Formula	Symmetry	System	Functional	Remark	Result
orthorhombic Sr3VN3	Cmcm	neutral Va_Sr (site 1 of 2), simulation box of 28 atoms	HSE06	-	theoretical gap between the highest occupied and lowest unoccupied levels 0.718 eV; total spin magnetic moment of the cell 2 Bohr magnetons; largest single-site spin moment (m_max) 0.557 Bohr magnetons
trigonal PbSn2Se2Te	P3m1	Ga_Sn (next to 3 Se and 3 Te), substitution level 1/8	HSE06	-	theoretical gap between the highest occupied and lowest unoccupied levels 0.000 eV
orthorhombic GeSi2	Amm2	neutral v_Ge (next to 1 Ge and 3 Si), simulation box of 36 atoms	HSE06	-	theoretical gap between the highest occupied and lowest unoccupied levels 0.000 eV
monoclinic MgPbSn2Te4	P2/m	Bi_Sn (site 1 of 2), substitution level 1/8	OFR2	-	theoretical gap between the highest occupied and lowest unoccupied levels 0.000 eV
orthorhombic AgCNS	Pnnm	Ge_N, substitution level 1/8	DD-RSH-CAM	-	theoretical gap between the highest occupied and lowest unoccupied levels 2.326 eV; total spin magnetic moment of the cell 1 Bohr magnetons; largest single-site spin moment (m_max) 0.214 Bohr magnetons
orthorhombic PbFe2HfO6	Amm2	H_O (next to 1 Fe and 1 Hf), 5.56% H doping	PBEsol	not the ground state	theoretical gap between the highest occupied and lowest unoccupied levels 0.000 eV
MgHg2ZnTe4	P3m1	-	SCAN	-	theoretical gap between the highest occupied and lowest unoccupied levels 0.187 eV